DFT results

TM gives tetragonal C4 Mg1 N4 Pb1 S4 (I-4) a unit cell volume of 514.2 Å³ and a number of atoms in the cell of 28.
r2SCAN gives NaInSi2O6 pyroxene a unit cell volume (Z = 4) of 465.8 Å³.
r2SCAN gives monoclinic Cd2 Co6 In1 Sc3 (C2/m) a unit-cell volume of 367.1 Å³ and a number of atoms in the cell of 24.
r2SCAN+rVV10 predicts that RbHgUCl6 (P-31c) has a volume of the unit cell (Z = 2) of 629.6 Å³.
PBEsol predicts that Ca2ZrTiO6 (P4/mmm) has a volume of the unit cell of 126.3 Å³ and a number of atoms in the cell of 10.
HSEsol gives tetragonal Ag7 As16 Cu1 In24 Se16 (P-42m) a conventional cell volume of 1748 Å³, a number of atoms in the cell of 64 and a volume per atom of 27.32 Å³.
PET-OMat-S (machine-learned potential) predicts that beta-AgAlO2 has a cell volume V (Z = 4) of 210.6 Å³.
MEAM (force field) predicts that tetragonal Cu3 Pd5 (P4/mmm) has a unit-cell volume of 105.5 Å³ and a number of formula units Z of 1.
r2SCAN+rVV10 gives orthorhombic Cu1 Sr1 Te3 Y1 (Cmcm) a volume of the unit cell of 705.1 Å³, a number of formula units Z of 4 and a volume per atom of 29.38 Å³.
r2SCAN predicts that tetragonal Pd9 Sn2 Ta1 (P4/mmm) has a volume of the conventional unit cell of 189.0 Å³, a number of formula units Z of 1 and a volume per atom of 15.75 Å³.
r2SCAN gives rhombohedral Ga1 Mg1 N3 Zn2 (R3m) a unit cell volume (hexagonal axes, Z = 3) of 233.7 Å³.
r2SCAN gives orthorhombic Al1 B4 Cr1 (Immm) a conventional cell volume of 97.08 Å³ and a number of formula units Z of 2.
r2SCAN predicts that tetragonal Ag4 Ba2 In1 Si3 (P-4m2) has a unit cell volume of 230.5 Å³ and a number of formula units Z of 1.
PBEsol gives tetragonal Ag4 Co1 Fe1 Pd6 (I4/mmm) (remark: not the ground state) a unit-cell volume of 352.4 Å³ and a number of atoms in the cell of 24.
r2SCAN gives trigonal Cr1 Mn1 O6 Sn1 (P312) a unit-cell volume of 91.53 Å³ and a number of formula units Z of 1.
PBEsol predicts that orthorhombic Co2 Ge3 Si1 (Aem2) has a unit-cell volume (24 atoms) of 325.7 Å³.